Calculated properties

1. KCaFeCl5 (space group C2/c): r²SCAN+U+rVV10 hole mass 9° off [101] 19 m_e, hole mass 3° off [10$\bar{1}$] 20 m_e
2. monolayer BN stacked on monolayer PtTeSe: r²SCAN+rVV10 with HSE06 band edges (remark: this method failed a lab check: barrier for holes) band offset VBM(bottom layer) − VBM(top layer) 1.09 eV
3. Fm-3m CoSi2(111) on P21/c HfO2(10-1): r²SCAN+rVV10 shortest nearest-neighbor distance across the interface 1.69 Å, interface dipole potential 1.52 eV
4. AcRhTeO$_6$ (space group P312): r2SCAN hole effective mass in the ab plane 6.8 m_e, effective hole mass along the crystallographic c axis 8.2 m_e
5. Ta$_2$MoSe$_2$S$_4$ (space group P3m1): r²SCAN+rVV10 E$_f$ -1.05 eV atom⁻¹
6. CaAuPdGe$_2$ (space group I$\bar{4}$m2): PBEsol E$_f$ -0.60 eV atom⁻¹
7. In on AlN(10-10): r2SCAN γ$_{int}$ 1.88 J m⁻²
8. SrNb$_2$O$_3$(PO$_4$)$_2$ (space group R$\bar{3}$m), conduction-band electrons: r²SCAN + SOC Seebeck coefficient at 300 K and a carrier concentration of 1e+18 cm⁻³ -519 μV/K, Seebeck coefficient at 300 K and a carrier concentration of 1e+19 cm⁻³ -324 μV/K, Seebeck coefficient at 300 K and a carrier concentration of 1e+20 cm⁻³ -147 μV/K, Seebeck coefficient at 300 K and a carrier concentration of 1e+21 cm⁻³ -133 μV/K
9. Cu$_2$Ge (space group Pnma): r2SCAN mean atomic volume 13.2 A^3/atom
10. Pb$_2$(SeO$_4$)F$_2$ (space group C2/c), valence-band holes: HSE06 + SOC highest power factor normalised by the relaxation time at 300 K 9.0 ×10¹⁰ W/(m K² s), highest power factor normalised by the relaxation time at 600 K 17 ×10¹⁰ W/(m K² s), highest power factor normalised by the relaxation time at 900 K 24 ×10¹⁰ W/(m K² s)
11. hexagonal WS$_2$(0001)/cubic GaAs(111)B interface, fit 2: r²SCAN+rVV10 with HSE06 band edges band offset VBM(film) − VBM(substrate) -0.767 eV, band offset CBM(film) − CBM(substrate) -0.569 eV
12. Zn$_2$Sb$_3$As (space group P4$_1$), (110) facet: r2SCAN surface energy σ 0.51 J m⁻²
13. NaIn(CO3)2 (space group R-3): r2SCAN electric field gradient (EFG) V$_{zz}$ at sodium nuclei -0.67 ×10²¹ V/m², asymmetry parameter of the electric field gradient at Na 0.00, size of the Na NMR quadrupolar coupling C$_Q$ 1.69 MHz, highest ν$_{NQR}$(Na) 0.845 MHz, electric field gradient (EFG) V$_{zz}$ at indium nuclei 0.00 ×10²¹ V/m², electric field gradient (EFG) V$_{zz}$ at carbon nuclei 3.02 ×10²¹ V/m²
14. AlHf$_4$N$_3$ (space group P6$_3$/mmc): r2SCAN interband contribution to ε$_2$ at 0.5 eV 39, interband contribution to ε$_2$ at 0.75 eV 42, interband contribution to ε$_2$ at 1 eV 57, interband contribution to ε$_2$ at 1.25 eV 45, interband contribution to ε$_2$ at 1.5 eV 30, interband contribution to ε$_2$ at 2 eV 29
15. junction between In$_x$Al$_{1-x}$P (x = 0.0625) and In$_{0.1875}$Al$_{0.8125}$As$_{0.4375}$P$_{0.5625}$ on AlAs$_{0.625}$P$_{0.375}$(110): HSE06 + SOC band offset CBM(second layer) − CBM(first layer) 0.119 eV, band offset VBM(first layer) − VBM(second layer) -0.289 eV, calculated band gap of the first layer 2.140 eV, calculated band gap of the second layer 1.970 eV
16. Fr$_3$KH$_4$ (space group Cmmm): r²SCAN+rVV10 valence-band separation E$_{v1}$ − E$_{v2}$ 0.17 eV
17. C$_8$H$_7$O$_9$Tb (space group P$\bar{1}$): r²SCAN+rVV10 (remark: 4f levels left out) convex hull distance ΔE$_{hull}$ 125 meV atom⁻¹, density 2.93 g/cm3
18. orthorhombic CaSO$_4$(010)/monoclinic BiVO$_4$(010) interface: r²SCAN+rVV10 with HSE06 band edges band offset VBM(film) − VBM(substrate) -0.719 eV, band offset CBM(film) − CBM(substrate) 4.36 eV
19. Pd$_2$Ag$_2$Zn (space group I4/mmm): r2SCAN intermediate principal plasma energy normalized to the largest 0.98, integrated solar absorptance A$_{sol}$ of an optically flat surface 31 %, daylight transmittance at a film thickness of 10 nm 32 %, plasmonic figure of merit −ε′/ε″ at 633 nm 0.48, reflectance R at λ = 633 nm 60 %, reflectance difference between polarizations at 633 nm 5 points
20. TaMoN (space group P4/nmm), (001) facet: r2SCAN (remark: on (001), O next to Ta, H to N and Ta) kinetic barrier to dissociation of surface-bound H$_2$O with the r2SCAN meta-GGA 0.46 eV, E$_{TS}$ for H$_2$O dissociation in r2SCAN -0.242 eV
21. pyrochlore scandium disilicate, conduction-band electrons: HSE06 + SOC Seebeck coefficient at 300 K and a carrier concentration of 1e+18 cm⁻³ -748 μV/K, Seebeck coefficient at 300 K and a carrier concentration of 1e+19 cm⁻³ -549 μV/K, Seebeck coefficient at 300 K and a carrier concentration of 1e+20 cm⁻³ -353 μV/K, Seebeck coefficient at 300 K and a carrier concentration of 1e+21 cm⁻³ -172 μV/K
22. monoclinic Cu$_2$SiS$_3$: a thermal average over PBEsol's bands (fitted to HSE06's) m*$_{cond}$ (electrons) 0.33 m_e
23. CrNb$_2$O$_6$ (space group P4$_2$/mnm): r²SCANh E$_f$ -2.77 eV atom⁻¹
24. Cu(001) on CaMoO4(001) (scheelite structure): r²SCAN+rVV10 with HSE06 band edges n-type barrier height 0.55 eV
25. distrontium cerate (Sr$_2$CeO$_4$) (space group Pbam), T/K = 300: r2SCAN 50% thermal conductivity accumulation frequency 62 cm-1, 90% thermal conductivity accumulation frequency 157 cm-1
26. Na$_2$Li(NH$_2$)$_3$ (space group P4$_2$/m), point defect $\mathrm{V_{H}}$, Wyck. 8k, frac. coords. 0.24 0.31 0.43, μ$_i$ fixed by coexistence of the crystal's decomposition phases: r²SCAN with HSE06 band edges formation energy in the 0 charge state with the Fermi level at the valence band maximum 1.75 eV, formation energy in the -1 charge state with the Fermi level at the valence band maximum 3.94 eV
27. LiZnAlS$_3$ (space group Cmc2$_1$): r²SCAN+rVV10 mean atomic volume 19.5 A^3/atom
28. Sn$_3$B$_3$O$_7$F (space group Pna2$_1$): r2SCAN E$_f$ -2.15 eV atom⁻¹
29. VFe2Pt9 (space group P4/mmm): PBEsol magnetic moment 0.82 μB per atom
30. BaScGe (space group P4/nmm): r²SCAN+rVV10 orbital-resolved DOS at E$_F$ for Ba 5d (eV⁻¹ per Ba atom) 0.50, orbital-resolved DOS at E$_F$ for Sc 3d (eV⁻¹ per Sc atom) 0.52, orbital-resolved DOS at E$_F$ for Ge 4s (eV⁻¹ per Ge atom) 0.005, orbital-resolved DOS at E$_F$ for Ge 4p (eV⁻¹ per Ge atom) 0.055
31. Ba$_2$ZrTiO$_6$ (space group Fm$\bar{3}$m): PBEsol (remark: without LO-TO splitting) ω$_{max}$(Γ) 779 cm-1
32. EuGd2BeO5 (space group P21/c): HSE06 calculated E$_g$^dir 2.75 eV